Simulation summary

[PBEsol+DMFT] ZrNbFe2 (P4/mmm): electronic heat capacity coefficient γ = 30.232 mJ/(mol K²)
[PBEsol+DMFT] NbW5 (P-3m1): electronic heat capacity coefficient γ = 5.520 mJ/(mol K²)
[PBEsol+DMFT] Ca2TaTiO6 (R3): electronic heat capacity coefficient γ = 12.59 mJ/(mol K²)
[PBEsol+DMFT] MnFe3Al2 (Cmmm), at 8 GPa: electronic heat capacity coefficient γ = 64.20 mJ/(mol K²)
[PBEsol+DMFT] TaNbAl4 (F-43m): electronic heat capacity coefficient γ = 9.018 mJ/(mol K²)
[PBEsol+DMFT] Hf4CoZn (P4/mmm): electronic heat capacity coefficient γ = 15.636 mJ/(mol K²)
[PBEsol+DMFT] PdPtAgAl (I4/mmm): electronic heat capacity coefficient γ = 2.724 mJ/(mol K²)
[PBEsol+DMFT] LaMn2Ga2C (P4/mmm): electronic heat capacity coefficient γ = 72.06 mJ/(mol K²)
[PBEsol+DMFT] Pd3Ni7 (1 0 0) surface (C2/m), 6.4 Å film: electronic heat capacity coefficient γ = 369.3 mJ/(mol K²)
[PBEsol+DMFT] TaVGe (Imma), -2.4% uniaxial strain along [100]: electronic heat capacity coefficient γ = 6.423 mJ/(mol K²)
[PBEsol+DMFT] Cr2InB2 (Cmmm): electronic heat capacity coefficient γ = 11.875 mJ/(mol K²)
[PBEsol+DMFT] ScTiO (1 1 0) surface (P4/nmm), 8.9 Å film: electronic heat capacity coefficient γ = 7.782 mJ/(mol K²)
[PBEsol+DMFT] Ti3P (I-4): electronic heat capacity coefficient γ = 8.776 mJ/(mol K²)
[PBEsol+DMFT] NbO (niobium monoxide) (Pm-3m): electronic heat capacity coefficient γ = 2.574 mJ/(mol K²) [experiment: Sommerfeld coefficient 2.48 mJ/(mol K²) (ordered defect NaCl)]
[PBEsol+DMFT] VB2 (vanadium diboride) (R-3m), +0.8% uniaxial strain along [0001]: electronic heat capacity coefficient γ = 1.272 mJ/(mol K²) [experiment: unstrained VB2 (P6/mmm): Sommerfeld coefficient 4.83 mJ/(mol K²)]
[PBEsol+DMFT] TiPt5P (P4/mmm), +1% biaxial strain in the (001) plane: electronic heat capacity coefficient γ = 12.383 mJ/(mol K²)
[PBEsol+DMFT] Nb3Se2 (I4/mmm): electronic heat capacity coefficient γ = 4.540 mJ/(mol K²)
[PBEsol+DMFT] CoAl7 (Fm-3m), on the lattice of CoPd7: electronic heat capacity coefficient γ = 10.184 mJ/(mol K²)
[PBEsol+DMFT] Ti5Cr3C2N2 (C2), on the lattice of Ti5Mo3C2N2: electronic heat capacity coefficient γ = 65.22 mJ/(mol K²)
[PBEsol+DMFT] Ti6Al2O (P-3m1): electronic heat capacity coefficient γ = 24.462 mJ/(mol K²)
[PBEsol+DMFT] TaMoSi2P2 (P4mm): electronic heat capacity coefficient γ = 5.412 mJ/(mol K²)
[PBEsol+DMFT] LiCo2SbSe4 (I-42m), -1.5% biaxial strain in the (001) plane: electronic heat capacity coefficient γ = 39.928 mJ/(mol K²)
[PBEsol+DMFT] VP4 (C2/c), (001) surface, 10.8 Å film: electronic heat capacity coefficient γ = 12.415 mJ/(mol K²)
[PBEsol+DMFT] IrCo2Cu2Al (Imm2): electronic heat capacity coefficient γ = 57.402 mJ/(mol K²)
[PBEsol+DMFT] HfRh4Zn2Al (P4/mmm): electronic heat capacity coefficient γ = 4.152 mJ/(mol K²)
[PBEsol+DMFT] ThCr2Si2-type LaCo2P2 (I4/mmm), at 2 GPa: electronic heat capacity coefficient γ = 25.245 mJ/(mol K²) [experiment: LaCo2P2 (I4/mmm) at ambient pressure: Sommerfeld coefficient 19 mJ/(mol K²) (single crystal, C/T vs T^2 plot)]
[PBEsol+DMFT] PdCo2PtSn2 (P3m1): electronic heat capacity coefficient γ = 27.072 mJ/(mol K²)
[PBEsol+DMFT] WPd3 (I4/mmm), at 5 GPa: electronic heat capacity coefficient γ = 7.008 mJ/(mol K²)
[PBEsol+DMFT] VCuAl (P4/nmm): electronic heat capacity coefficient γ = 4.890 mJ/(mol K²)
[PBEsol+DMFT] infinite-layer SrCuO2 (P4/mmm), +3.6% uniaxial strain along [110], other dimensions held: electronic heat capacity coefficient γ = 2.428 mJ/(mol K²)
[PBEsol+DMFT] Hf2TiS2Se4 (P3m1), -4.5% biaxial strain in the (0001) plane: electronic heat capacity coefficient γ = 3.546 mJ/(mol K²)
[PBEsol+DMFT] HfNiGe (P-62m): electronic heat capacity coefficient γ = 3.321 mJ/(mol K²)